Computed values

At the DFT (PBEsol) level, CoPtAuAgSn4 (Cm, #8) shows a cell volume (16 atoms) of 321.8 Å³.